DFT results

We ran r2SCAN+rVV10 on Sc6PbB10Bi (P3m1, no. 156) and found that its magnetic moment per atom is 0.00 Bohr magnetons per atom.

We ran revTPSS on CuAl2-type FeGe2 (remark: in its own antiferromagnetic order) and found that its magnetic moment per atom is 0.00 Bohr magnetons per atom.

We ran r2SCAN+U on Ga2AlV3O12 (C2/m, no. 12) and found that its magnetic moment per atom is 0.00 Bohr magnetons per atom.

We ran DFT (r2SCAN) on PaAsSe (P4/nmm, no. 129) (remark: doubtful) and found that its magnetic moment per atom is 0.42 Bohr magnetons per atom.

We ran DFT (PBEsol) on K2TiF5 (Immm) and found that its magnetic moment per atom is 0.12 Bohr magnetons per atom.

We ran r2SCAN+rVV10 on K4Y3US8 (R-3m, no. 166) and found that its magnetic moment per atom is 0.00 Bohr magnetons per atom.

We ran DFT (PBEsol) on Na4Ni7O16 (P-1, no. 2) and found that its magnetic moment per atom is 0.00 Bohr magnetons per atom.

We ran DFT (r2SCAN) on La2VPt3Si4 (P-4m2, no. 115) and found that its magnetic moment per atom is 0.00 Bohr magnetons per atom.